[r²SCAN+D3(BJ)] V₂WTiC₄ (space group C2/m): volume of the conventional unit cell = 151.2 Å³, number of formula units Z = 2